| compound | space group | system | functional | density of states within about 0.2 eV of the Fermi level [states/eV per atom] |
|---|---|---|---|---|
| Nb2Ru | P-3m1 | (11-20) surface, 9.0 Å film | vdW-DF2 | 0.944 |
| intermetallic TiRh4Al3 | I4/mmm | - | r²SCAN+SOC | 0.580 |